| crystal | space group | system | theory | remark | result |
|---|---|---|---|---|---|
| C10H8AgClN2 | C2/c | - | r2SCAN+rVV10 | - | calculated E<sub>gap</sub> 1.62 eV |
| triclinic MgV<sub>2</sub>O<sub>4</sub> | P-1, no. 2 | - | r2SCAN+U | - | K/G 1.75; longitudinal sound velocity 7.82 km s⁻¹; transverse speed of sound 4.45 km s⁻¹; Debye-averaged speed of sound 4.95 km s⁻¹; Debye temperature θ<sub>D</sub> 673 K; κ<sub>L</sub>,min 1.9 W/(m K) |
| TiV4W5 | P4/mmm | - | r2SCAN | - | real part of the dielectric constant at a wavelength of 633 nm 0.26; dielectric loss factor ε″ at 633 nm wavelength 24 |
| tetragonal BaZrP<sub>2</sub> | P4/nmm, no. 129 | - | r2SCAN | - | net spin moment 0.00 μB/atom |
| monoclinic Fe<sub>2</sub>Ni<sub>3</sub>Ir<sub>2</sub> | C2/m, no. 12 | - | r2SCAN | - | site-projected magnetic moment of Fe 3.07 μB; site-projected magnetic moment of Ir 0.25 μB |
| rhombohedral Ti<sub>2</sub>GeN | R-3m, no. 166 | - | r2SCAN | without LO-TO splitting | highest phonon wavenumber at q = 0 (without LO–TO splitting) 598 1/cm |
| CaAu2In | Fm-3m | - | PET-OMAD-S (machine-learned potential) | - | lowest zone-center optical phonon frequency (negative if imaginary) 53.74 1/cm |
| Ti3Ni4Sb4 | I-42m | 121Sb Mössbauer spectrum | r2SCAN | - | ⟨δ⟩ relative to InSb 2.26 mm/s |
| SrSnV2O8 | C2/c | electrons | HSE06 + SOC | - | Seebeck coefficient α for a doping density of 1e+18/cm³ at 900 K -791 μV K⁻¹; Seebeck coefficient α for a doping density of 1e+19/cm³ at 900 K -592 μV K⁻¹; Seebeck coefficient α for a doping density of 1e+20/cm³ at 900 K -394 μV K⁻¹; Seebeck coefficient α for a doping density of 1e+21/cm³ at 900 K -192 μV K⁻¹ |
| hexagonal Mg<sub>2</sub>Ga | P6<sub>3</sub>/mmc, no. 194 | (0001)-oriented surface, 14.4 Å thick | MS2 | - | work function 3.73 eV |
| orthorhombic Hf<sub>3</sub>Ru<sub>4</sub>Sn | Pmmm, no. 47 | - | r2SCAN | - | 5d orbital population per Hf atom (occupied states) 2.8; barycentre of the filled part of the Hf 5d band referenced to the Fermi energy -3.25 eV; 4d orbital population per Ru atom (occupied states) 7.4; barycentre of the filled part of the Ru 4d band referenced to the Fermi energy -2.92 eV; 5s orbital population per Sn atom (occupied states) 1.2; barycentre of the filled part of the Sn 5s band referenced to the Fermi energy -9.11 eV |
| orthorhombic Rb<sub>2</sub>ScSe<sub>3</sub> | Cmcm, no. 63 | - | r2SCAN+rVV10 | - | V<sub>zz</sub> at the Rb nucleus 2.24 ×10²¹ V/m²; Rb-site field-gradient asymmetry parameter 0.37; magnitude of C<sub>Q</sub>(Rb) 7.23 MHz; frequency of the uppermost Rb NQR line 3.70 MHz; V<sub>zz</sub> at the Sc nucleus 2.05 ×10²¹ V/m²; Sc-site field-gradient asymmetry parameter 0.20 |
| orthorhombic Ca<sub>3</sub>WO<sub>5</sub>Cl<sub>2</sub> | Pnma, no. 62 | - | r2SCAN | - | cohesive energy E<sub>c</sub> including the spin-orbit interaction 5.73 eV/atom |
| non-crystalline Si<sub>0.57</sub>Al<sub>0.43</sub>O<sub>0.968</sub>N<sub>0.545</sub> | - | - | a learned potential | - | mass per unit volume 2.799 g/cm³; atomic density 83.486 atoms/nm³; mean coordination number (CN) of cations 4.122 |
| trigonal ZnTiTeO<sub>6</sub> | P-31c, no. 163 | valence-band holes | HSE06 + SOC | - | Seebeck coefficient α for a doping density of 1e+18/cm³ at 600 K 856 μV K⁻¹; Seebeck coefficient α for a doping density of 1e+19/cm³ at 600 K 658 μV K⁻¹; Seebeck coefficient α for a doping density of 1e+20/cm³ at 600 K 459 μV K⁻¹; Seebeck coefficient α for a doping density of 1e+21/cm³ at 600 K 261 μV K⁻¹ |
| Ba2Fe2OS2F2 | I4/mmm | at 300 K | r2SCAN | - | frequency ω at which the normalized cumulative κ<sub>L</sub> reaches 50% 51 1/cm; frequency ω at which the normalized cumulative κ<sub>L</sub> reaches 90% 204 1/cm |